Calculated properties

DFT-PBEsol run on Ag2HfSe3 (space group No. 12) finished: volume of the unit cell (Z = 4) = 544.4 Å³, volume per atom = 22.68 Å³
PET-OMat-S (machine-learned potential) run on Ag2Li2TiS4 (space group No. 121) finished: conventional cell volume (Z = 2) = 385.2 Å³
DFT-r2SCAN run on Mg2FeOsO6 (space group No. 146) finished: unit cell volume (hexagonal axes, Z = 3) = 313.5 Å³
r2SCAN+rVV10 run on AuSnO(BO3) (space group No. 63) finished: cell volume V (28 atoms) = 377.7 Å³
PBE+D3(BJ) run on Ti2SSe3 (space group No. 156) finished: cell volume (12 atoms) = 244.9 Å³, volume per atom = 20.41 Å³
PET-MAD-S 1.6+D3(BJ) (machine-learned potential) run on Y3CuSnS7 (space group No. 173) finished: cell volume (Z = 2) = 502.9 Å³
r2SCAN+SOC run on Nb3MoRu (space group Cmcm) finished: volume of the unit cell (20 atoms) = 331.6 Å³, volume per atom = 16.58 Å³
DFT-r2SCAN run on La3ScSi2 (space group Immm) finished: cell volume (12 atoms) = 335.4 Å³
r2SCAN+rVV10 run on Cs2Mg3SnP4 (space group No. 164) finished: volume of the conventional unit cell = 550.6 Å³, number of formula units Z = 2
DFT-r2SCAN run on K3NaMgCl6 (space group No. 167) finished: volume of the conventional unit cell (hexagonal axes, Z = 6) = 1734 Å³
DFT-r2SCAN run on ilmenite-type ZnSnO3 (space group R-3) finished: unit cell volume (hexagonal axes, Z = 6) = 342.0 Å³
PET-MAD-S 1.6 (machine-learned potential) run on Mo2RuIr5Al4 (space group I4/mmm) finished: unit cell volume = 333.9 Å³, number of formula units Z = 2